First-principles data

We ran PET-OMAD-S (machine-learned potential) on Ge3SnS3Se (space group R3m) and found that its unit-cell volume (hexagonal axes, 24 atoms) is 505.3 Å³. When La2Ni4Sn3Ge (space group P-4m2) is calculated with r2SCAN, the unit-cell volume is 196.0 Å³, the number of atoms in the cell is 10 and the volume per atom is 19.60 Å³. We ran BLYP on orthorhombic In3Al2P2As3 (space group No. 44) and found that its unit-cell volume is 549.5 Å³ and its number of formula units Z is 2. We ran r2SCAN+rVV10 on delafossite copper gallium oxide and found that its unit-cell volume (hexagonal axes, 12 atoms) is 129.5 Å³.